Computed values

Mn2CuNTe (space group P4/mmm) was studied in r2SCAN, where its net magnetic moment per formula unit equals 0.00 μB.

GaIrGe (space group P4mm) was studied in PBEsol, where its total spin moment equals 0.00 μB per formula unit.

CaRh6Si3As (space group P-6m2) was studied in r2SCAN, where its magnetic moment equals 0.00 μB/formula unit.

Within PBEsol, Pt5Co (space group P-62m) (remark: another spin order may be lower) is found to have a magnetic moment of 4.01 μB/formula unit.

Within r²SCAN+rVV10, HgPb2Cl6 (space group P-62m) is found to have a net magnetic moment of 0.00 μB/formula unit.

Ti4CoCu8Al3 (space group P4/mmm) was studied in HSE06 (remark: doubtful: the cell isn't fully relaxed; another spin order may be lower), where its net moment per formula unit equals 6.37 μB.

A15 SnNb3 was studied in PBE, where its net moment equals 0.00 μB/formula unit.

Within r²SCAN+U+rVV10, Mn2AgCsCl6 (space group C2/c) is found to have a magnetic moment per formula unit of 0.00 μB.

CoCu6 (space group R-3m) was studied in LDA (remark: another spin order may be lower), where its total magnetic moment per formula unit equals 1.36 μB.

Within r2SCAN, Pt3Mg6Ca (space group P-6m2) is found to have a magnetic moment per formula unit of 0.00 μB.

Within r²SCAN+U+rVV10, CrS2O8 (space group C2/m) is found to have a net moment of 2.00 μB per formula unit.

Within r2SCAN, ScTi6Ge4 (space group R-3m) is found to have a total spin moment of 5.92 μB per formula unit.

TlScSnS3 (space group P3m1) was studied in r2SCAN, where its total magnetic moment equals 0.00 μB/formula unit.

Within r2SCAN, MoMg3N4 (space group C2) is found to have a total magnetic moment per formula unit of 0.00 μB.

AlBa3S5 (space group I4/mcm) was studied in r²SCAN+rVV10, where its net magnetic moment per formula unit equals 0.98 μB.

Within r²SCANh, AlLaO3 (space group C2/c) is found to have a net magnetic moment per formula unit of 0.00 μB.